DFT results

Formula	Symmetry	Method	Remark	Result
CaV₃O₅	P2₁/m, monoclinic	r2SCAN+U	-	magnetic moment per formula unit 0.00 μB
Zr₂N	P4₂/mnm, tetragonal	r2SCAN	-	magnetic moment per formula unit 0.00 μB
Y₉Al₃O₂	P-3m1, trigonal	r2SCAN	-	magnetic moment 2.88 μB/formula unit
LaMnAs	P4/nmm	r2SCAN+D3(BJ)	another spin order may be lower	magnetic moment 3.13 μB/formula unit
BiVF₆	R-3, rhombohedral	LDA+U	another spin order may be lower	magnetic moment 2.0 μB/formula unit
HoSI	Pmmn	r2SCAN+D3(BJ)	other calculations of this phase find no net moment	magnetic moment 4.00 μB/formula unit
Ga₃Mo₄Se₁₁	P321, trigonal	HSEsol	-	magnetic moment per formula unit 0.00 μB
Fe₂Mo₂O₉	Immm, orthorhombic	r2SCAN+U	-	net moment per formula unit 0.00 μB